Calculated properties

Q: What does r²SCAN give for RhSn4 (P3121)?
A: The unit-cell volume is 349.8 Å³ and the number of formula units Z is 3.

Task: estimate the HSE result for Ag2Ni (I4/mmm).
Answer: cell volume V 90.92 Å³ and number of formula units Z 2

Task: estimate the PET-OMat-S (machine-learned potential) result for Ti2Ni4AlGa (P4/mmm).
Answer: unit-cell volume (8 atoms) 103.2 Å³ and volume per atom 12.90 Å³

Task: estimate the r²SCAN result for Os4YLaSi4 (P4/nmm).
Answer: volume of the conventional unit cell (20 atoms) 346.4 Å³

Q: What does PET-OMat-S (machine-learned potential) give for In3S4 (C2/m)?
A: The cell volume V (Z = 2) is 334.6 Å³ and the volume per atom is 23.90 Å³.

Q: What does GGA-PBEsol give for GaAl2P2As (I4mm)?
A: The conventional cell volume is 202.3 Å³ and the number of formula units Z is 2.

Q: What does HSE give for Ag3YSe3 (P-31m)?
A: The cell volume V (14 atoms) is 334.7 Å³.

Task: estimate the rev-vdW-DF2 result for cesium tetrachloroaurate (C2/c).
Answer: cell volume V 751.2 Å³ and number of atoms in the cell 24